r2SCAN meta-GGA gives Sr2LaAl9 (R-3m) a field gradient Vzz (Sr) of -1.08 ×10²¹ V/m², a field gradient's asymmetry (Sr) of 0.00, a quadrupole coupling size (Sr) of 7.94 MHz, a highest NQR line (Sr) of 1.32 MHz, a field gradient Vzz (La) of 4.69 ×10²¹ V/m² and a field gradient's asymmetry (La) of 0.00.
r2SCAN+rVV10 predicts that a (0 1 0)-oriented surface of Ge4Te3Se (P2/c) (outermost layer Te, subsurface Se, from the bulk band edges) has a surface electron affinity of 4.20 eV.
r2SCAN meta-GGA predicts that Ba3AlO4 (Pnma) has an elastic constant (C44) of 39.4 GPa, an elastic constant (C55) of 34.6 GPa and an elastic constant (C66) of 33.5 GPa.
r2SCANh gives CdIn2S4 (Imma) a formation energy of -0.79 eV/atom.
r2SCAN meta-GGA predicts that AgHf(BO3)2 (C2/c) has a nearest neighbours (B–O) of 1.35 Å, a nearest neighbours (Hf–O) of 2.04 Å and a nearest neighbours (Ag–O) of 2.14 Å.
r2SCAN+rVV10 predicts that PrSI (R-3m) has a nearest neighbours (Pr–S) of 2.80 Å and a nearest neighbours (Pr–I) of 3.36 Å.
r2SCAN meta-GGA gives TiMnNi2Pt2Al2 (P-4m2) a mean interband ε2 from 800 to 2500 nm of 22.
r2SCAN meta-GGA predicts that FrCuAlF6 (Imma) has an energy above hull of 0.0 meV/atom, a density of 5.42 g/cm³ and a formation energy with spin-orbit coupling of -3.054 eV/atom.
HSE06 hybrid DFT predicts that Cd5Hg3S8 (P3m1) (-1% biaxial strain in the (0001) plane) has a calculated band gap of 1.22 eV.
rVV10 gives SiSTe (R-3m) a density of states within about 0.2 eV of the Fermi level of 0.405 states/eV per atom.
r2SCAN meta-GGA gives InO(OH) (Pmn2_1) (remark: signs depend on the cell's orientation) a piezoelectric stress coefficient (e15) of -0.21 C/m², a piezoelectric stress coefficient (e24) of 0.25 C/m², a piezoelectric stress coefficient (e31) of 0.18 C/m², a piezoelectric stress coefficient (e32) of 0.57 C/m² and a piezoelectric stress coefficient (e33) of 1.09 C/m².
r2SCAN meta-GGA gives Sm3Pt7Sb4 (C2/m) a unscreened plasma energy of free electrons of 3.21 eV, a least unscreened plasma energy over polarisations of 2.31 eV, a lowest plasmon of 13.60 eV, a sunlight absorbed by an opaque piece of 47 %, a daylight through a 10 nm film of 24 % and a width of hyperbolic range of 0.00 eV.